Computed values

PdAuSn (I4mm)
functional: DFT (PBEsol)
cell volume V (6 atoms): 106.8 Å³

Sr4CrTaO8 (No. 65)
functional: r²SCAN+U
cell volume V: 388.9 Å³
number of formula units Z: 2

Na2CuSb (No. 63)
functional: HSEsol
cell volume V (16 atoms): 385.9 Å³

SrAl2Ge2 (No. 164)
functional: DFT (PBE)
cell volume V (5 atoms): 118.4 Å³

Ca3CoCrO6 (R-3c)
functional: PBE+U
cell volume V (hexagonal axes): 787.4 Å³
number of formula units Z: 6
volume per atom: 11.93 Å³

Zn2GeTe4 (I-42m)
functional: PBE0
cell volume V: 436.5 Å³
number of atoms in the cell: 14
volume per atom: 31.18 Å³

Li5BiO5 (No. 12)
functional: r2SCAN meta-GGA
cell volume V: 231.2 Å³
number of atoms in the cell: 22

InGa4As5 (R3m)
functional: PET-OMat-S (machine-learned potential)
cell volume V (hexagonal axes): 749.7 Å³
number of formula units Z: 3

Sn3Se2Te (P-3m1)
functional: WC
cell volume V (Z = 1): 170.8 Å³
volume per atom: 28.47 Å³

SiS2F5 (C2/m)
functional: rVV10
cell volume V (16 atoms): 234.6 Å³

LiEr6S8 (No. 225)
functional: r²SCAN+rVV10
cell volume V (Z = 4): 1258 Å³
volume per atom: 20.96 Å³

Ba2ZrTiO6 (P4/mmm)
functional: DFT-LDA
cell volume V (10 atoms): 132.7 Å³

NaLiBi2O6 (No. 146)
functional: MACE-MPA-0 (machine-learned potential)
cell volume V (hexagonal axes): 427.0 Å³
number of formula units Z: 3
volume per atom: 14.23 Å³

Ga3P2As (No. 156)
functional: WC
cell volume V (Z = 1): 128.2 Å³
volume per atom: 21.37 Å³

Ba4Ta2O9 (No. 176)
functional: r²SCANh
cell volume V (30 atoms): 529.2 Å³

YNi2Zn3 (No. 191)
functional: SOGGA
cell volume V (6 atoms): 88.11 Å³

YHf3Al8 (R3m)
functional: r2SCAN meta-GGA
cell volume V (hexagonal axes): 641.9 Å³
number of atoms in the cell: 36

stannite Cu2HgSnS4
functional: r2SCAN meta-GGA
cell volume V: 341.3 Å³
number of atoms in the cell: 16

ordered Zn0.25Hg0.75S0.75Te0.25 (No. 25)
functional: MACE-MPA-0 (machine-learned potential)
cell volume V: 181.2 Å³
number of atoms in the cell: 8

ZnTiPt2 (No. 225)
functional: r²SCAN+SOC
cell volume V: 238.8 Å³
number of formula units Z: 4

CsRb3Cl4 (Cmmm)
functional: r²SCAN+rVV10
cell volume V: 587.2 Å³
number of formula units Z: 2

Bi2Se3 (No. 62)
functional: DFT (PBEsol)
cell volume V: 548.4 Å³
number of atoms in the cell: 20

InScO3 (P3m1)
functional: r2SCAN meta-GGA
cell volume V (Z = 1): 59.12 Å³

YCl3 (C2/m)
functional: LAK
cell volume V: 492.0 Å³
number of formula units Z: 4

Ga2Se2Te (R3m)
functional: rev-vdW-DF2
cell volume V (hexagonal axes): 356.4 Å³
number of formula units Z: 3

Ti3N4 (I4/mmm)
functional: r2SCAN meta-GGA
cell volume V (14 atoms): 144.2 Å³

MnSnVO6 (Pbcn)
functional: r²SCAN+U+rVV10
cell volume V (72 atoms): 763.2 Å³

HfNiSi4 (R-3m)
functional: PET-OMat-S (machine-learned potential)
cell volume V (hexagonal axes): 282.2 Å³
number of formula units Z: 3

HfTi3N (No. 31)
functional: r2SCAN meta-GGA
cell volume V: 155.5 Å³
number of formula units Z: 2

Rb3Zn4As4I (No. 123)
functional: r2SCAN meta-GGA
cell volume V: 322.7 Å³
number of atoms in the cell: 12

Ge2As2Te5 (P-3m1)
functional: r²SCAN+rVV10
cell volume V: 247.5 Å³
number of formula units Z: 1

Mn4Ga4Al3In (Imm2)
functional: r2SCAN meta-GGA
remark: doubtful
cell volume V (24 atoms): 407.6 Å³